crystal  space group  system  method  result
PaZrCo  P4/mbm  (101) surface, no spin  r²SCAN  γ$_{surf}$ 1.69 J/m2
trigonal potassium hexafluorogermanate  -  germanium self-interstitial, growth conditions most conducive to defect formation  r2SCAN with HSE06 band edges  formation energy ΔE$_f$ with the Fermi level at the center of the bandgap 3.08 eV
Zn3Zr2O7  Cmc21  -  HSE06  enthalpy of formation -2.45 eV per atom
La$_4$RuAu  C2/c  -  r²SCAN  elastic modulus c$_{44}$ 12.9 GPa; elastic modulus c$_{55}$ 16.5 GPa; elastic modulus c$_{66}$ 11.2 GPa; elastic modulus c$_{15}$ -0.7 GPa; elastic modulus c$_{25}$ 0.5 GPa; elastic modulus c$_{35}$ -6.3 GPa
LaAu$_3$Sc$_4$O$_{12}$  Im$\bar{3}$  calculated at 600 K  r²SCAN  median free path of the heat carriers 43 nm; median v$_g$ (heat carriers) 3.2 km/s; median τ$_{ph}$ (heat carriers) 15 ps
LiRuGa$_2$  Fm$\bar{3}$m  -  r²SCAN  Li–Ga nearest-neighbor distance 2.60 Å; Ru–Ga nearest-neighbor distance 2.60 Å
LiMoO2  R-3m  at 600 K  r2SCAN+U  frequency below which phonons contribute 50% of κ$_L$ 123 cm-1; frequency below which phonons contribute 90% of κ$_L$ 467 cm-1
Rb2KAg9Au6  P6/mmm  (20-21) surface  r²SCAN  γ$_{surf}$ 0.69 J/m2